First-principles data

Cu2MgTe2 (#166) by r2SCAN+rVV10 => magnetic moment 0.00 μB per formula unit
La2Mn3ZnSi4 (P-4m2) by BEEF-vdW (remark: another spin order may be lower) => net moment 6.89 μB/formula unit